DFT results

We ran r²SCAN on Sc4CuAuC2 (space group P-6m2) and found that its magnetisation is 0.082 T and its spin polarisation at Fermi level is 21 %. When TiPt2Zn (space group Pmmn) is calculated with r²SCAN, the nearest neighbours (Ti–Pt) is 2.65 Å and the nearest neighbours (Pt–Zn) is 2.71 Å.